Calculated properties

Task: estimate the r2SCAN result for alpha-BaSnP₂O₈.
Answer: magnetic moment 0.00 μB per formula unit

Q: What does PBE give for SnPtZr (F4̄3m)?
A: The magnetic moment is 0.00 μB per formula unit.

Task: estimate the AM05 result for Al₄Ni₃Co (Im3̄m).
Answer: magnetic moment 0.58 μB per formula unit

Q: What does rev-vdW-DF2 give for TaCrTe₄ (P2/m) (remark: another spin order may be lower)?
A: The magnetic moment is 2.54 μB per formula unit.

Q: What does PBE give for Co₂LaB (P6₂22)?
A: The magnetic moment is 0.00 μB per formula unit.

Q: What does r2SCAN give for K3YIr2O9 (P63/mmc)?
A: The magnetic moment is 0.00 μB per formula unit.

Q: What does r2SCAN+U give for AlVO₅B (Pmma) (remark: the magnetic order is undecided)?
A: The magnetic moment is 1.00 μB per formula unit.

Q: What does r2SCAN give for CaGeF (R-3m)?
A: The magnetic moment is 0.00 μB per formula unit.

Q: What does r2SCAN give for TiTa2O3 (P4/mmm)?
A: The magnetic moment is 0.00 μB per formula unit.

Task: estimate the PBEsol result for GaCo₄V₃ (Fmmm) (remark: doubtful: it relaxed to a cell whose proportions differ from the given one's by over 8%; another spin order may be lower).
Answer: magnetic moment 5.80 μB per formula unit

Task: estimate the r2SCAN+D4 result for ThGa₆Te₈ (P6₃/mmc).
Answer: magnetic moment 0.00 μB per formula unit

Task: estimate the r2SCAN+rVV10 result for SnBiBaTlTe₅ (Cmc2₁).
Answer: magnetic moment 0.00 μB per formula unit

Task: estimate the PBEsol result for NiInF₆ (R3̄).
Answer: magnetic moment 1.00 μB per formula unit

Q: What does PBEsol give for BaFe2NbO6 (R3)?
A: The magnetic moment is 0.13 μB per formula unit.

Q: What does PBE+U give for Mg23Eu6B (Fm-3m) (remark: another spin order may be lower)?
A: The magnetic moment is 45.06 μB per formula unit.

Q: What does HSE06 give for VNbO₅ (Pna2₁)?
A: The magnetic moment is 0.00 μB per formula unit.

Task: estimate the r2SCAN result for HfY₃N₄ (Cmmm).
Answer: magnetic moment 0.00 μB per formula unit

Task: estimate the r2SCAN+rVV10 result for LaPbS (Pmmn).
Answer: magnetic moment 0.00 μB per formula unit

Q: What does r2SCAN give for LiCaOsH6 (I-4m2) (remark: the magnetic order is undecided)?
A: The magnetic moment is 0.00 μB per formula unit.

Task: estimate the PBE result for YLiTe₂ (P2₁/m).
Answer: magnetic moment 0.00 μB per formula unit

Q: What does r2SCAN give for Rh₆Ta₂B (Fm3̄m)?
A: The magnetic moment is 0.00 μB per formula unit.

Q: What does r2SCANh give for AlScCO (P6₃mc)?
A: The magnetic moment is 0.00 μB per formula unit.

Q: What does r2SCAN+rVV10 give for Au₃AgPt₄Ni₂ (C2/m) (remark: the magnetic order is undecided)?
A: The magnetic moment is 0.00 μB per formula unit.

Task: estimate the r2SCAN+U result for Li6Cu9(PO4)8 (P-1) (remark: the magnetic order is undecided).
Answer: magnetic moment 1.00 μB per formula unit

Task: estimate the PBE+U result for CoLi₅OF₅ (Cmmm) (remark: another spin order may be lower).
Answer: magnetic moment 3.0 μB per formula unit

Q: What does r2SCAN give for Ca2C (Pnma)?
A: The magnetic moment is 0.00 μB per formula unit.

Q: What does r2SCAN give for Cu₅Co₁₃Y₆ (P3̄m1) (remark: the magnetic order is undecided)?
A: The magnetic moment is 15.75 μB per formula unit.

Task: estimate the TM result for PtRuBaO₆ (P3̄1c) (remark: another spin order may be lower).
Answer: magnetic moment 2.00 μB per formula unit

Task: estimate the LDA+U result for Sb₂MnFeO₆ (R3) (remark: not the ground state).
Answer: magnetic moment 7.09 μB per formula unit

Task: estimate the r2SCAN result for NiIrCa₃O₇ (I4mm) (remark: another spin order may be lower).
Answer: magnetic moment 1.84 μB per formula unit

Q: What does r2SCAN give for RbNa2BeF6 (C2/c)?
A: The magnetic moment is 1.0 μB per formula unit.

Q: What does PBE+U give for Fe₂CoO₄ (Fd3̄m)?
A: The magnetic moment is 13.00 μB per formula unit.